Computed values

With PET-MAD-S 1.6 (machine-learned potential), we obtain for YLaP2 [P4/mmm] a cell volume V of 101.6 Å³ and a number of formula units Z of 1.

With r2SCAN+rVV10, we obtain for Si3BC3S [P-3m1] a cell volume V of 181.1 Å³, a number of formula units Z of 2 and a volume per atom of 11.32 Å³.

Calculations on Ni2La9Sb3As6 [P-3m1] with DFT (r2SCAN) yield a cell volume V (20 atoms) of 569.8 Å³.

Calculations on SnAgPdHf [F-43m] with HISS yield a cell volume V of 292.9 Å³, a number of atoms in the cell of 16 and a volume per atom of 18.31 Å³.

Calculations on MgHgH3F [Amm2] with DFT-PBEsol yield a cell volume V of 142.9 Å³ and a number of formula units Z of 2.

With DFT (r2SCAN), we obtain for Sr3TiTa4O15 [Pc] a cell volume V of 611.8 Å³ and a number of atoms in the cell of 46.

Calculations on K2Rb2SeS [Pmn21] with DFT-PBEsol yield a cell volume V of 399.4 Å³, a number of atoms in the cell of 12 and a volume per atom of 33.28 Å³.

With hybrid DFT (HSE06), we obtain for Ti2N [P63/mmc] a cell volume V (6 atoms) of 74.51 Å³.

With DFT-PBEsol, we obtain for ordered GaSe0.25S0.75 [Pm] a cell volume V (8 atoms) of 182.4 Å³ and a volume per atom of 22.80 Å³.

With PET-OMat-S (machine-learned potential), we obtain for InMg2AgSc4 [R-3m] a cell volume V (hexagonal axes, Z = 3) of 529.8 Å³.

Calculations on Ni2Mo3Ru3 [P4mm] with MS0 yield a cell volume V (Z = 1) of 107.6 Å³ and a volume per atom of 13.45 Å³.

Calculations on ScErP2O8 [I-4m2] with DFT-PBEsol yield a cell volume V of 267.5 Å³, a number of formula units Z of 2 and a volume per atom of 11.15 Å³.